crystal  symmetry  functional  result
Sc3GaO6  R-3, #148  PBE  unit cell volume (hexagonal axes, 60 atoms) 689.7 Å³; volume per atom 11.49 Å³
KCuZnTe2  I-4m2, #119  r2SCAN  unit cell volume (Z = 2) 272.9 Å³